DFT results

compound, space group, system, functional, remark, defect formation energy at mid-gap [eV]
orthorhombic AgPS, "Pnma, no. 62", "Cl_{S}, in the growth limit that most favours this defect", r2SCAN with HSE06 band edges, -, 1.11
stannite Cu2HgS4Sn, -, "Sb_{Sn}, in the growth limit that most favours this defect", r2SCAN with HSE06 band edges, -, 0.65
Mg2Al4Si5O18, Cccm, "Mg on Al's site, site 8k at 0.25 0.25 0.25, in the growth that favours it most", r2SCAN with HSE06 band edges, further charges may be stable, 0.43
chalcopyrite As2SiZn, -, "As_{Si}, in the growth limit that most favours this defect", r2SCAN with HSE06 band edges, -, 0.96